DFT results

At the r²SCAN level, W3CrO12 (space group Cm) (at 5 GPa) shows a calculated smallest direct gap of 1.374 eV.

At the WC level, rhombohedral In3BN4 (space group R-3m) (remark: doubtful: the gap is so narrow that the bands may be inverted) shows a hole mass (harmonic mean over directions) of 0.567 m_e.

At the r²SCAN level, cubic NbO (space group Pm-3m) shows a width of the hyperbolic range of photon energy of 0.00 eV, a chroma C* of 11, a lightness L* of 81, a redness a* of -8, a yellowness b* of 7 and a least plasma energy over polarisations of 5.38 eV.

According to HSE06, orthorhombic Rb2Pt3S4 (space group Fmmm) has a calculated least direct gap of 2.55 eV.